Simulation summary

r2SCAN meta-GGA predicts that C4La3Ru [C2/m] has a states at the Fermi level per eV per atom of its element (La 5d) of 0.57, a states at the Fermi level per eV per atom of its element (La 4f) of 0.092, a states at the Fermi level per eV per atom of its element (Ru 4d) of 0.41 and a states at the Fermi level per eV per atom of its element (C 2p) of 0.20.
Experimentally, Fe3Sn (P63/mmc) has an ordered moment of 2.27 μB (D0_19, for Fe, 77 K) and a saturation magnetisation of 1.48 T (300 K). r2SCAN meta-GGA predicts that D019 Fe3Sn [P63/mmc] has a largest atomic moment of 2.78 μB, a magnetisation of 1.64 T, a size of the spin polarisation at Fermi level of 32 % and a lead of parallel spins over the best other order of 49 meV per magnetic atom.
r2SCAN with HSE06 band edges gives an In antisite on the Ag site in Ag2GaInS4 [I-4] (Wyckoff position 2a (0, 0, 0)) a unpaired electrons (charge +2) of 0.00, a unpaired electrons (charge +1) of 1 and a unpaired electrons (charge 0) of 0.00.
r2SCAN meta-GGA predicts that Ga4YZr [Immm] has a mean interband ε2 from 800 to 2500 nm of 21.
r2SCAN meta-GGA predicts that the 2p core orbital of sulfur in AgIn4MnS8 [R3m] (reference: 2H-TaS2, in space group 194) has a binding energy from the Fermi level of 160.89 eV, a binding energy shift of 0.08 eV, an initial state part of the shift of 0.11 eV and a screening part of the shift of -0.04 eV.
HSE06+SOC gives holes in the valence band of CdCu4S8Sn2Zn [P-42m] a highest power factor over relaxation time (300 K) of 17 ×10¹⁰ W/(m K² s), a highest power factor over relaxation time (600 K) of 38 ×10¹⁰ W/(m K² s) and a highest power factor over relaxation time (900 K) of 61 ×10¹⁰ W/(m K² s).
r2SCAN meta-GGA predicts that GeSiTiW [Pmm2] has a lattice constant a of 3.149 Å, a lattice constant b of 7.885 Å, a lattice constant c of 4.896 Å, a density of 9.080 g/cm³ and a mean distance to the nearest neighbour of 2.593 Å.
r2SCAN meta-GGA predicts that Ca2NSbSr [P4/mmm] has a bulk over shear modulus of 1.19, a longitudinal sound speed of 5.46 km/s, a transverse sound speed of 3.44 km/s, a mean sound speed of 3.79 km/s, a Debye temperature of 388 K and a minimum lattice thermal conductivity of 0.81 W/(m K).
r2SCAN+rVV10 gives H6LiN3Sn [P21/c] an elastic constant (C44) of 8.5 GPa, an elastic constant (C55) of 11.2 GPa, an elastic constant (C66) of 8.5 GPa, an elastic constant (C15) of -3.0 GPa, an elastic constant (C25) of -4.8 GPa and an elastic constant (C35) of -0.2 GPa.
r2SCAN meta-GGA gives AlPSSe3 [P1] (remark: doubtful) a hole mass (harmonic mean over directions) of 0.878 m_e.
DFT-LDA predicts that Na3GaI4 [I4/mmm] has an energy of formation of -1.30 eV/atom.
mBJ gives O5Tl4W [I4] a mean electron mass of 0.41 m_e.
r2SCAN+SOC gives electrons in K3HoV2O8 [P-3m1] a Seebeck coefficient at 300 K (doping 1e+18 per cm³) of -604 μV/K, a Seebeck coefficient at 300 K (doping 1e+19 per cm³) of -408 μV/K, a Seebeck coefficient at 300 K (doping 1e+20 per cm³) of -224 μV/K and a Seebeck coefficient at 300 K (doping 1e+21 per cm³) of -84 μV/K.
r2SCAN+rVV10 predicts that a film of KMgF3(100) on PdS2(001) has a work of separation of 0.461 J/m², a shortest distance across of 2.76 Å and an interface dipole of 0.213 eV.
PBEsol+DMFT gives GeIrMnMo [F-43m] (ε_[001] = -2%, uniaxial) a calculated band gap of 0.00 eV.
r2SCAN+SOC gives electron transport in rock-salt CaS [Fm-3m] a Seebeck coefficient at 900 K (doping 1e+18 per cm³) of -646 μV/K, a Seebeck coefficient at 900 K (doping 1e+19 per cm³) of -448 μV/K, a Seebeck coefficient at 900 K (doping 1e+20 per cm³) of -254 μV/K and a Seebeck coefficient at 900 K (doping 1e+21 per cm³) of -94 μV/K.
r2SCAN meta-GGA gives C2ScZr2 [Immm] an absorption of a small sphere in water (400 to 700 nm) of 16 μm²/μm³ and an absorption of a small sphere in water (700 to 1350 nm) of 8.0 μm²/μm³.
r2SCAN meta-GGA gives La6AgAl [I4/mmm] a reflectance (450 nm) of 67 %, a reflectance (550 nm) of 71 %, a reflectance (633 nm) of 70 % and a reflectance (650 nm) of 70 %.
DFT (PBEsol) predicts that Ti3Fe2Zn [P4/mmm] (at 5 GPa) has a lowest optical phonon at the zone centre (negative if imaginary) of 96.36 cm⁻¹.
r2SCAN meta-GGA predicts that B2MnTa [Pnma] has a field gradient Vzz (Ta) of 13.8 ×10²¹ V/m², a field gradient's asymmetry (Ta) of 0.30, a quadrupole coupling size (Ta) of 1061 MHz, a highest NQR line (Ta) of 225 MHz, a field gradient Vzz (Mn) of -2.74 ×10²¹ V/m² and a field gradient's asymmetry (Mn) of 0.70.
r2SCAN+D4 predicts that AgAuBa2O4 [C2/m] has a mean electron mass of 0.71 m_e.
r2SCAN meta-GGA predicts that BaF11LiZr2 [I4/m] has a highest polar longitudinal frequency of 619 cm-1.
r2SCAN meta-GGA predicts that Rb2UOs3O12 [C2] has an elastic constant (C44) of 52.5 GPa, an elastic constant (C55) of 54.5 GPa, an elastic constant (C66) of 80.8 GPa, an elastic constant (C15) of -4.9 GPa, an elastic constant (C25) of 8.3 GPa and an elastic constant (C35) of 1.3 GPa.
r2SCAN with HSE06 band edges gives the HfO2/largely disordered Sr3Ir interface (remark: a learned potential made the glass; doubtful) a hole barrier of 4.522 eV.
r2SCAN meta-GGA gives Ag8Ga3 [C2/m] a nearest neighbours (Ag–Ga) of 2.71 Å.
r2SCAN meta-GGA gives YNiGaGe2 [Cmmm] a states at the Fermi level per eV per atom of its element (Y 4d) of 0.59, a states at the Fermi level per eV per atom of its element (Ni 3d) of 0.46, a states at the Fermi level per eV per atom of its element (Ga 4s) of 0.036, a states at the Fermi level per eV per atom of its element (Ga 4p) of 0.30, a states at the Fermi level per eV per atom of its element (Ge 4s) of 0.024 and a states at the Fermi level per eV per atom of its element (Ge 4p) of 0.24.
LDA+U gives the AsCsZn (010) surface [C2/m] (6.3 Å thick) a surface electron affinity of 3.10 eV.
r2SCAN meta-GGA gives Al2B2CaO7 [R-3c] an electron Frohlich coupling of 2.78, an electron polaron binding of 187 meV, an electron polaron mass of 0.97 m_e, a hole Frohlich coupling of 10.6 and a mean longitudinal polar phonon of 65 meV.
r2SCAN+U gives CaO12Pd3V4 [R-3] a plasma frequency of 0.24 eV, a rms Fermi velocity of 0.79 ×10⁵ m/s, a resistivity times mean free path of 809 ×10⁻¹⁶ Ω m², a lowest plasma frequency of 0.21 eV, a highest plasma frequency of 0.28 eV and a resistivity times mean free path along best axis of 655 ×10⁻¹⁶ Ω m².
r2SCAN+D3(BJ)-ATM gives CN4Si2 [Aea2] (shear strain of +1.5% between the [001] and [100] directions) a lowest optical phonon at the zone centre (negative if imaginary) of 96.06 cm⁻¹, a mean electronic relative permittivity of 3.349 and a long-wavelength refractive index (mean over directions) of 1.830.
r2SCAN meta-GGA gives ordered MnHg0.5Cd0.5 [P4/mmm] a density of 9.68 g/cm³, a cohesive energy of 1.96 eV/atom and a states at Fermi level of 0.296 per eV per atom.
r2SCAN meta-GGA gives LaRu2Ta2 [I4/mmm] an absorption of a small sphere in water (400 to 700 nm) of 11 μm²/μm³ and an absorption of a small sphere in water (700 to 1350 nm) of 5.3 μm²/μm³.